Computed values

compound; symmetry; method; result
Ca2YPt; P4mm; DFT-r2SCAN; "Y 4d orbital occupancy per atom 2.2; occupied Y 4d band centre relative to EF -2.12 eV; Pt 5d orbital occupancy per atom 9.2; occupied Pt 5d band centre relative to EF -3.41 eV"
MgFeV(P2O7)2; P1; r2SCAN+U; "Fe 3d orbital occupancy per atom 5.6; occupied Fe 3d band centre relative to the VBM -7.00 eV; V 3d orbital occupancy per atom 3.0; occupied V 3d band centre relative to the VBM -2.15 eV; P 3p orbital occupancy per atom 1.1; occupied P 3p band centre relative to the VBM -6.81 eV"
Sr2PdAu3Sb4; P-4m2; r2SCAN+rVV10; "Pd 4d orbital occupancy per atom 9.5; occupied Pd 4d band centre relative to EF -2.91 eV; Au 5d orbital occupancy per atom 9.7; occupied Au 5d band centre relative to EF -5.21 eV; Sb 5s orbital occupancy per atom 1.8; occupied Sb 5s band centre relative to EF -9.69 eV"
Zr2AgGa2; P4/mbm; DFT-r2SCAN; "Zr 4d orbital occupancy per atom 3.1; occupied Zr 4d band centre relative to EF -1.88 eV; Ag 4d orbital occupancy per atom 9.6; occupied Ag 4d band centre relative to EF -5.35 eV; Ga 4s orbital occupancy per atom 1.1; occupied Ga 4s band centre relative to EF -6.98 eV"
triclinic cobalt metavanadate; -; r2SCAN+U; "Co 3d orbital occupancy per atom 7.1; occupied Co 3d band centre relative to the VBM -2.68 eV; V 3d orbital occupancy per atom 2.9; occupied V 3d band centre relative to the VBM -4.02 eV; O 2p orbital occupancy per atom 4.8; occupied O 2p band centre relative to the VBM -3.30 eV"
DyCuSb2; P4/nmm; DFT-r2SCAN; "Sb 5p orbital occupancy per atom 3.6; occupied Sb 5p band centre relative to EF -3.27 eV"
Ti4RhZn; P4/mmm; DFT-r2SCAN; "Ti 3d orbital occupancy per atom 3.0; occupied Ti 3d band centre relative to EF -1.48 eV; Rh 4d orbital occupancy per atom 8.3; occupied Rh 4d band centre relative to EF -3.46 eV; Zn 3d orbital occupancy per atom 9.9; occupied Zn 3d band centre relative to EF -7.25 eV"
Ca2RhIr3Sb4; P-4m2; DFT-r2SCAN; "Sb 5p orbital occupancy per atom 3.5; occupied Sb 5p band centre relative to EF -4.30 eV"
Rb2Ag2GeS4; C2/c; r2SCAN+rVV10; "Rb 4p orbital occupancy per atom 6.0; occupied Rb 4p band centre relative to the VBM -10.58 eV; Ag 4d orbital occupancy per atom 9.8; occupied Ag 4d band centre relative to the VBM -3.12 eV; Ge 4s orbital occupancy per atom 1.2; occupied Ge 4s band centre relative to the VBM -10.01 eV"
Ni2AuSn; Pmmn; DFT-r2SCAN; "Sn 5p orbital occupancy per atom 3.1; occupied Sn 5p band centre relative to EF -4.41 eV"
MgNi4Zn3; P4/mmm; DFT-r2SCAN; "Ni 3d orbital occupancy per atom 9.1; occupied Ni 3d band centre relative to EF -1.74 eV; Zn 3d orbital occupancy per atom 10; occupied Zn 3d band centre relative to EF -7.38 eV"
Np2Se5; P42/nmc; DFT-r2SCAN; "Np 6d orbital occupancy per atom 2.2; Np 5f orbital occupancy per atom 4.1; occupied Np 5f band centre relative to EF -0.68 eV; Se 4p orbital occupancy per atom 4.3; occupied Se 4p band centre relative to EF -2.75 eV"
Cs2LiAcBr6; P21/c; r2SCAN+rVV10; "Cs 5p orbital occupancy per atom 6.0; occupied Cs 5p band centre relative to the VBM -6.46 eV; Ac 6d orbital occupancy per atom 1.7; Ac 5f orbital occupancy per atom 0.5; occupied Ac 5f band centre relative to the VBM -0.66 eV; Br 4p orbital occupancy per atom 5.5"